First-principles data

Calculations on ML WSSe (Se side down) on an Y(0001) electrode with r²SCAN+rVV10 with HSE06 band edges (remark: this method failed a lab check: a barrier's change between two contacts, against spectra) yield a Φ_Bn of 0.638 eV and a Φ_Bp of 1.292 eV.

Calculations on HfRh4 intermetallic (space group I4/m) with r2SCAN yield an average atomic basin volume of hafnium from Bader analysis of 11.8 Å3 and an average atomic basin volume of rhodium from Bader analysis of 15.7 Å3.

Calculations on Ta2MoIr intermetallic (space group Fm-3m) (keeping the Ta2NbIr lattice) with rVV10 yield a lowest Γ-point phonon frequency excluding acoustic modes (imaginary reported as negative) of 123.4 cm^-1.

Calculations on HfZn2 on α-Ga2O3(0001) with r2SCAN yield a γ_int of -2.33 J/m².